DFT results

Mo2O3 (R-3c), (0001) surface / r²SCAN+U / surface ionisation energy: 4.66 eV
Pb2CdBr6 (P-31m), (0001) surface / r²SCAN+rVV10 / surface ionisation energy: 7.07 eV
ScGeBiTe4 (R3m), sheet, 1 layer / MGGAC (remark: doubtful) / surface ionisation energy: 6.41 eV
arsenopyrite-type RhP2 (P21/c), (100) surface / DFT (r2SCAN) / surface ionisation energy: 5.42 eV
KZnSb (P63/mmc), (11-20) surface, 4.5 Å film / DFT (r2SCAN) / surface ionisation energy: 3.80 eV
double perovskite La2MgIrO6(11-3) slab, terminated by O over 3 O, from the bulk band edges / hybrid DFT (HSE06) / surface ionisation energy: 5.15 eV
orthorhombic SnVO4 (tin vanadium oxide) (Cmmm, no. 65), (110) slab, terminated by O over Sn, from the bulk band edges / hybrid DFT (HSE06) / surface ionisation energy: 8.69 eV
rhombohedral BaMg2(PO4)2(01-15) slab (R-3, no. 148), terminated by O over O, from the bulk band edges / hybrid DFT (HSE06) / surface ionisation energy: 8.72 eV
monoclinic Tl2CeP2S7(001) slab (P2_1/c, no. 14), terminated by TlS over P, from the bulk band edges / r²SCAN+rVV10 / surface ionisation energy: 4.89 eV
tetragonal Mg2HgZnS4 (magnesium mercury zinc sulfide) (I-42m, no. 121), (102) slab / DFT (r2SCAN) / surface ionisation energy: 6.46 eV
orthorhombic Cu2FeSiS4(110) slab (Pmn2_1, no. 31), terminated by FeS over CuS, from the bulk band edges / DFT (r2SCAN) / surface ionisation energy: 5.15 eV
orthorhombic BaTa2O6 (barium tantalum oxide) (Pmma, no. 51), (001) slab, terminated by 2 O over Ta2O2, from the bulk band edges / DFT (r2SCAN) / surface ionisation energy: 6.69 eV
Ca3Al2TiO8 (P21), (10-1) surface, ending in CaAl over O, from the bulk band edges / hybrid DFT (HSE06) / surface ionisation energy: 5.95 eV
triclinic Bi3VO7 (bismuth vanadium oxide) (P-1, no. 2), (001) slab, terminated by Bi over O, from the bulk band edges / hybrid DFT (HSE06) / surface ionisation energy: 6.62 eV
Gd4Al4O11 (Pm), (100) surface, ending in 2 O over O, Gd2Al2, O, 2 O, 2 O and O, from the bulk band edges / DFT (r2SCAN) / surface ionisation energy: 3.46 eV
cubic Mg(NO3)2(110) slab (Pa-3, no. 205), terminated by a half-occupied layer of O over a half-occupied layer of O and NO, from the bulk band edges / DFT (r2SCAN) / surface ionisation energy: 8.48 eV
CrGeWO6 (P42nm), (100) surface, ending in 3 O over CrGeW, from the bulk band edges / r²SCAN+U / surface ionisation energy: 7.02 eV
CdGaSbS (R3m), (01-18) surface, ending in half a plane of CdS over GaSb, from the bulk band edges / hybrid DFT (HSE06) / surface ionisation energy: 5.04 eV
antifluorite K2Po(111) slab, 19.1 Å film / HSE12 / surface ionisation energy: 4.06 eV
Ca2Ge3O8 (C2/m), (110) surface, 5.1 Å film / r²SCAN+D3(BJ)-ATM / surface ionisation energy: 7.25 eV
Ca3PbSe4 (I4/mmm), (100) surface / r²SCAN+rVV10 / surface ionisation energy: 4.45 eV
Ba2CaWO6 (I4/m), (001) surface, ending in CaWO4 over O, from the bulk band edges / DFT (r2SCAN) / surface ionisation energy: 5.72 eV
triclinic SrGa2(P2O7)2(112) slab (P-1, no. 2), terminated by a half-occupied layer of O over O, from the bulk band edges / hybrid DFT (HSE06) / surface ionisation energy: 9.13 eV
monoclinic Rb2ZrCl2I4(001) slab (C2/m, no. 12), 12.8 Å film / r²SCAN+rVV10 / surface ionisation energy: 5.84 eV